First-principles data

RhPt$_6$Ge (space group Fmmm) by r2SCAN meta-GGA => Fermi-level density of states 1.05 per eV per atom
La$_2$Ir$_4$CuSi$_3$ (space group P$\bar{4}$m2) by r2SCAN meta-GGA => Fermi-level density of states 0.53 per eV per atom
Au$_4$InBi (space group Cmcm) by r2SCAN meta-GGA => Fermi-level density of states 0.30 per eV per atom
Sr$_6$PtAu$_3$ (space group P2$_1$/c) by r2SCAN meta-GGA => Fermi-level density of states 0.52 per eV per atom
BiSn$_4$Se$_5$ (space group I4) by r2SCAN+rVV10 => Fermi-level density of states 0.30 per eV per atom
Ti5Zn2In (space group I4/mmm) by r2SCAN meta-GGA => Fermi-level density of states 0.57 per eV per atom
U$_4$Os$_7$Ge$_6$ (space group Im$\bar{3}$m) by r2SCAN meta-GGA => Fermi-level density of states 1.08 per eV per atom
Sr$_3$Ca$_5$Mn$_8$O$_{23}$ (space group Pm) by r2SCAN+U => Fermi-level density of states 0.058 per eV per atom